Computed values

Formula  Symmetry  Theory  Result
hexagonal ZrTi$_5$  P$\bar{6}$2m  r2SCAN meta-GGA  plasma frequency 3.20 eV; rms Fermi velocity 2.81 ×10⁵ m/s; resistivity times mean free path 14.5 ×10⁻¹⁶ Ω m²; lowest plasma frequency 3.10 eV; highest plasma frequency 3.24 eV; resistivity times mean free path along best axis 14.1 ×10⁻¹⁶ Ω m²
orthorhombic CsK$_4$GaO$_4$  Pbca  r2SCAN meta-GGA  electron mass (along a) 0.41 m_e; electron mass (along c) 0.43 m_e; electron mass (along b) 0.45 m_e